D022 TiAl3 (I4/mmm); GGA-PBEsol; lowest Γ-point phonon frequency excluding acoustic modes (imaginary reported as negative): 202.6 cm⁻¹; orientation-averaged linear thermal expansion coefficient α_L(300 K): 10.54 10⁻⁶/K; CTE perpendicular to c at 300 K: 10.59 10⁻⁶/K; linear thermal expansion coefficient parallel to the c axis at 300 K: 10.46 10⁻⁶/K; average Grüneisen parameter at 300 K: 1.493; heat capacity at constant pressure (300 K): 89.92 J/(mol K) [measured: linear thermal expansion coefficient 13.5 10⁻⁶/K, heat capacity 98.38 J/(mol K) (298 K)]